Simulation summary

## Ca2ZrO4 in No. 55, bands: hse06, direction: fastest, kelvin: 300, field: 300, length: 50, mass: 1.0
ensemble Monte Carlo (on r²SCAN's valleys corrected by HSE06, with an input set by hand) results
remark: with an input chosen by hand
longitudinal electron mobility (∥ E, Monte Carlo): 15 cm²/Vs